Simulation summary

At the r²SCAN level, K₃Co₁₂Sn₂As₃₄ [C2/m] shows a rigidity modulus of 91 GPa and an elastic modulus (E) of 217 GPa.